{"compound": "LiFeSi2O6 pyroxene", "space_group": "C2/c", "method": "r2SCAN meta-GGA", "remark": "not the ground state", "volume of the unit cell (40 atoms) [Å³]": 419.2}